DFT results

Q: What does MACE-MPA-0 (machine-learned potential) give for tetragonal Ir4Cu3 (I4/mmm, tetragonal)?
A: The unit cell volume is 189.2 Å³ and the number of atoms in the cell is 14.

Q: What does r²SCAN give for rhombohedral Ga2RhV (R-3m, rhombohedral)?
A: The volume of the unit cell (hexagonal axes) is 2293 Å³ and the number of atoms in the cell is 156.

Q: What does OFR2 give for tetragonal Al7MgSr2 (P-4m2, tetragonal)?
A: The volume of the conventional unit cell is 224.8 Å³ and the number of formula units Z is 1.

Q: What does r²SCAN give for FeAsS (P21/c)?
A: The volume of the unit cell (12 atoms) is 170.7 Å³.

Task: estimate the r²SCAN result for LuGeTeO6 (P312).
Answer: unit cell volume 110.0 Å³, number of atoms in the cell 9 and volume per atom 12.22 Å³

Q: What does r²SCAN give for monoclinic ZrTe4 (P2_1/m, monoclinic)?
A: The unit cell volume is 358.1 Å³ and the number of atoms in the cell is 10.

Q: What does GGA-PBEsol give for rhombohedral Ag6P2O6SeS (R3, rhombohedral)?
A: The cell volume (hexagonal axes) is 797.1 Å³ and the number of formula units Z is 3.

Task: estimate the PW91 result for trigonal Sc2YN3 (P-3m1, trigonal).
Answer: cell volume 75.50 Å³ and number of formula units Z 1

Q: What does PET-MAD-S 1.6+D3(BJ) (machine-learned potential) give for trigonal Sc2YF9 (P-3m1, trigonal)?
A: The volume of the conventional unit cell (12 atoms) is 211.3 Å³.

Task: estimate the EAM (force field) result for tetragonal NiCo (P4/mmm, tetragonal).
Answer: volume of the conventional unit cell 67.91 Å³ and number of atoms in the cell 6

Task: estimate the r²SCAN result for tetragonal Sn3IrBa (I4mm, tetragonal).
Answer: unit cell volume (Z = 2) 266.7 Å³

Q: What does r²SCAN give for Rb2InBr5 (P4/mmm)?
A: The volume of the unit cell is 314.4 Å³ and the number of formula units Z is 1.

Q: What does r²SCAN+rVV10 give for monoclinic NiBBi (P2_1/m, monoclinic)?
A: The volume of the conventional unit cell (78 atoms) is 1253 Å³ and the volume per atom is 16.07 Å³.

Q: What does GGA-PBE give for monoclinic Cs2SiTe3 (C2/m, monoclinic)?
A: The unit cell volume (24 atoms) is 1155 Å³ and the volume per atom is 48.14 Å³.

Q: What does GGA-PBE give for tetragonal Sc2Cu2Sr3O5S2 (I4/mmm, tetragonal)?
A: The cell volume is 438.5 Å³, the number of formula units Z is 2 and the volume per atom is 15.66 Å³.

Task: estimate the r²SCAN result for tetragonal Al5Cu2Mn9 (P4mm, tetragonal).
Answer: volume of the unit cell 213.1 Å³, number of atoms in the cell 16 and volume per atom 13.32 Å³